r²SCAN+rVV10 predicts that AuBrF₆ (space group P2₁, No. 4) has a mean Bader charge (Au) of 1.57 e, a mean Bader charge (Br) of 1.61 e and a mean Bader charge (F) of -0.53 e.
r²SCAN+U predicts that MoFr₃F₈ (space group I4̄2m, No. 121) has a sizes of spin moments (with spin-orbit coupling, Mo) of 0.61 μB and a net spin moment (with spin-orbit coupling) of 1.00 μB per formula unit.
HSE06 hybrid DFT gives a neutral S vacancy in Ba3In2O4S2 (space group I4/mmm) (33-atom cell, from the pure elements) (remark: doubtful: it includes the strain energy of another functional's geometry) a defect formation energy of 2.54 eV.
As measured, Nb2Se3 (P21/m) has a density of 7.012 g/cm³ (Mo2S3 type, X-ray density, X-ray diffraction). r2SCAN meta-GGA predicts that Nb2Se3 (space group P21/m) has a density of 6.80 g/cm³, an energy above competing phases of 38 meV/atom, a cohesive energy of 5.09 eV/atom and a states at Fermi level of 0.40 per eV per atom.
r2SCAN meta-GGA predicts that Ga₂RuMg₈ (space group C2/m, No. 12) has a volume of 19.4 Å³/atom.
r2SCAN meta-GGA predicts that KC₂O₂N₅ (space group P1̄, No. 2) has a gap slope with pressure of -40.3 meV/GPa, a calculated gap slope with log volume of 0.64 eV, a calculated least direct gap slope with log volume of 0.52 eV and a hydrostatic bulk modulus of 15.8 GPa.
MEAM (force field) predicts that Pd₅Ti₃ (space group P4/mmm, No. 123) (+1.6% biaxial strain in the (110) plane, other dimensions held) has a lowest optical phonon at the zone centre (negative if imaginary) of 73.92 cm⁻¹.
HSE06 hybrid DFT gives inverse spinel dizinc stannate (space group Imma, No. 74) a calculated band gap of 2.86 eV.
r²SCAN+U gives Cu₃NiO₆H₆Cl₂ (space group R3̄m, No. 166) a rms displacement at 298 K (H, c) of 0.170 Å, a rms displacement at 298 K (H, perpendicular to c) of 0.146 Å, a rms displacement at 298 K (Cl, c) of 0.106 Å and a rms displacement at 298 K (Cl, perpendicular to c) of 0.121 Å.
r2SCAN meta-GGA predicts that PbGe(PO4)2 (space group C2/c) has a vibrational free energy (50 K) of 90 meV/atom, a vibrational free energy (100 K) of 88 meV/atom, a vibrational free energy (200 K) of 80 meV/atom, a vibrational free energy (298 K) of 65 meV/atom, a vibrational free energy (600 K) of -12 meV/atom and a vibrational free energy (1000 K) of -166 meV/atom.
r²SCAN+rVV10 gives HfCs₄Se₄ (space group I4̄2m, No. 121) a nearest neighbours (Hf–Se) of 2.51 Å and a nearest neighbours (Cs–Se) of 3.62 Å.
r²SCAN shifted to the HSE06 gap predicts that Bi₂Ir₂NbSc (space group Pmn2₁, No. 31) has a refractive index at long wavelengths of 4.24, an electronic permittivity of 18.0, a refractive index at 589 nm of 5.51, a birefringence at long wavelengths of 0.039, a birefringence at 589 nm of 0.217 and an onset of direct absorption at 1 per μm of 1.04 eV.
r²SCAN with spin–orbit coupling gives beta-Zn₂BaAs₂ (space group I4/mmm, No. 139) (remark: The undoped crystal's own electrons and holes change the coefficient by 10 μV/K or more up to 10¹⁹ per cm³ at 300 K, up to 10²⁰ at 600 K and up to 10²⁰ at 900 K, and the second set's often at heavier doping and lower temperature too. Those values, of which some even have their sign reversed, hang on the overlap, and on giving electrons and holes the same relaxation time. r2SCAN can close a real gap. HSE06 gives these bands a gap of 0.27 eV) a undoped Seebeck coefficient with scattering by density of states (300 K) of -34 μV/K, a undoped Seebeck coefficient with scattering by density of states (600 K) of -61 μV/K and a undoped Seebeck coefficient with scattering by density of states (900 K) of -75 μV/K.
r²SCAN+rVV10 gives amorphous Se₀.₉₁In₀.₀₉ (remark: a learned potential made the glass) a harmonic heat capacity (500 K) of 0.299 J/(g K) and a harmonic heat capacity (600 K) of 0.300 J/(g K).
r²SCAN with HSE06 band edges predicts that crystalline Ti3AlN4 on amorphous ZrO2 with 4.5 O/nm² between them (remark: a learned potential made the glass; doubtful) has a hole barrier of 3.249 eV.
r2SCAN meta-GGA predicts that YMoN3 (space group Ama2) has an energy above hull of 34 meV/atom, a cohesive energy of 5.90 eV/atom and a density of 5.16 g/cm³.
r2SCAN meta-GGA predicts that a B2 nickel monoaluminide(221) slab (no spin) has a surface energy of 2.11 J/m2.
SevenNet-l3i5 (machine-learned potential) predicts that YGeTaO6 (space group P312) (-3% biaxial strain in the (0001) plane) has an energy relative to the unstrained cell of 22.60 meV/atom and a mean in-plane stress, positive in tension of -9.726 GPa.
r²SCAN+rVV10 shifted to the HSE06 gap predicts that C₁₀H₁₇Cl₅ORuS₂ (space group P1̄, No. 2) has a refractive index at 589 nm (at 36° from b) of 1.79, a refractive index at 589 nm (at 38° from c) of 1.83 and a refractive index at 589 nm (at 26° from a) of 1.86.
r²SCAN with spin–orbit coupling gives CuNi₈Ca₃ (space group R3̄m, No. 166) a spin magnetisation of 0.18 T.
PET-OMat-S (machine-learned potential) gives Ag₂HPS₄ (space group P1, No. 1) an energy of formation of -0.19 eV/atom.
r2SCAN meta-GGA gives Zn₂Au₃Ta (space group P4/mmm, No. 123) a permittivity at 633 nm (ε1) of -7.6 and a permittivity at 633 nm (ε2) of 9.7.
r2SCAN meta-GGA gives ZnHg₂S₃ (space group P3m1, No. 156) a highest phonon frequency of 328 cm-1 and a highest longitudinal phonon frequency at gamma of 327 cm-1.
r2SCAN meta-GGA gives AlCuBaP₂ (space group Cmme, No. 67) an electrons per atom (filled shells, Ba 5p) of 6.0, a band centre from the valence band top (filled shells, Ba 5p) of -13.86 eV, an electrons per atom (filled shells, Cu 3d) of 9.8, a band centre from the valence band top (filled shells, Cu 3d) of -2.29 eV, an electrons per atom (filled shells, Al 3p) of 1.9 and an electrons per atom (filled shells, P 3p) of 4.4.